Simulation summary

| Crystal | Symmetry | Method | Result |
|---|---|---|---|
| Hf₅Bi | Cmmm, no. 65 | r2SCAN | number of 5d electrons per hafnium atom in filled states 3.1; EF-referenced center of mass of the occupied Hf 5d partial DOS -1.72 eV; number of 6s electrons per bismuth atom in filled states 1.5; EF-referenced center of mass of the occupied Bi 6s partial DOS -12.15 eV; number of 6p electrons per bismuth atom in filled states 3.6; EF-referenced center of mass of the occupied Bi 6p partial DOS -4.02 eV |
| TaNb₄Ni₄P₄ | I4/m, no. 87 | r2SCAN | number of 3p electrons per phosphorus atom in filled states 3.6; EF-referenced center of mass of the occupied P 3p partial DOS -5.59 eV |